First-principles data

- Ac₃Al₄Si₆ [P3̄m1, #164]: r2SCAN cell volume (Z = 1) 301.2 Å³
- Cu₂MgHfS₄ [P3̄m1, #164]: PBE cell volume 170.5 Å³, number of atoms in the cell 8, volume per atom 21.32 Å³
- Pb5S2Se3 [I4/mmm]: r2SCAN50 cell volume 558.7 Å³, number of atoms in the cell 20
- ScHfIrAg [F-43m]: MACE-MPA-0 (machine-learned potential) cell volume (16 atoms) 293.9 Å³
- LiBa₂AlO₄ [Cmc2₁, #36]: r2SCAN cell volume (Z = 4) 573.1 Å³, volume per atom 17.91 Å³
- Cd₃ZnS₄ [P4̄3m, #215]: PET-MAD-S 1.6 (machine-learned potential) cell volume 190.1 Å³, number of formula units Z 1
- ordered Ga₀.₅Al₀.₅As₀.₅Sb₀.₅ [R3m, #160]: PBEsol cell volume (hexagonal axes, 12 atoms) 312.0 Å³
- stannite Cu₂HgGeTe₄: r2SCANh cell volume 456.3 Å³, number of formula units Z 2